crystal  space group  method  result
rubidium chromium telluride (RbCrTe2)  R3m, No. 160  r2SCAN+rVV10  mean Cr spin magnetic moment including the spin polarization it induces 3 μ_B
Sc3MgN  Pm  r2SCAN meta-GGA  interstitial electron count per f.u. 0.13
BaV13O18  P1  r2SCAN+U  elastic constant C11 239 GPa; elastic constant C12 97.1 GPa; elastic constant C13 116 GPa; elastic constant C22 280 GPa; elastic constant C23 98.9 GPa; elastic constant C33 261 GPa
iron nickel copper nitride (FeNi2CuN)  P4/mmm, No. 123  r2SCAN + SOC  μ_orb of Fe (spins ∥ c) 0.055 μ_B
cesium terbium holmium sulfide (Cs2TbHoS4)  P-3m1, No. 164  r2SCAN+rVV10  formation enthalpy -2.18 eV atom⁻¹
intermetallic BaCu  P6_3/mmc, No. 194  DFT-LDA  calculated band gap 0.00 eV
bismuth palladium iridium oxide (BiPdIrO6)  P4_2nm, No. 102  r2SCAN meta-GGA  magnetic moment 0.14 μ_B/atom
lanthanum titanium iridium silicide (La2TiIr4Si3)  P-4m2, No. 115  r2SCAN meta-GGA  position of the reflectivity dip 650 nm; reflectance R(λ_dip) 43 %